## Li2Mn(SO4)2 (P21/c)
r2SCAN+U and HSE06 results
highest polar LO phonon frequency: 1234 1/cm

## Co(PF6)2 (P-1)
r2SCAN+U+rVV10 and HSE06 results
highest polar LO phonon frequency: 982 1/cm

## In₂TeS₂ (I4₁md, No. 109)
r2SCAN and r2SCAN+rVV10 results
highest polar LO phonon frequency: 324 1/cm

## gallium tin sulfide Ga₄SnS₇ (Pc, No. 7)
r²SCAN results
highest polar LO phonon frequency: 408 1/cm

## delafossite YCuO₂ (R3̄m, No. 166)
r²SCAN results
highest polar LO phonon frequency: 725 1/cm

## C₄H₈ClLiO₂ (P2₁2₁2₁, No. 19)
r2SCAN and r2SCAN+rVV10 results
highest polar LO phonon frequency: 3117 1/cm

## La₃(SeO₃)₄F (P6₃mc, No. 186)
r²SCAN results
remark: has imaginary modes
highest polar LO phonon frequency: 862 1/cm

## sodium cobalt selenide Na₂CoSe₂ (Ibam, No. 72)
r2SCAN and HSE06 results
highest polar LO phonon frequency: 253 1/cm

## copper gold gallium sulfide CuAuGa₂S₄ (I4̄, No. 82)
r²SCAN results
highest polar LO phonon frequency: 389 1/cm

## KMoO(PO₄)Cl (P4/nmm, No. 129)
r2SCAN+U and HSE06 results
remark: has imaginary modes
highest polar LO phonon frequency: 1178 1/cm

## tin tungsten oxide SnW₂O₈ (P2/c, No. 13)
r²SCAN results
highest polar LO phonon frequency: 977 1/cm

## barium germanate (P6̄2m, No. 189)
r²SCAN results
highest polar LO phonon frequency: 878 1/cm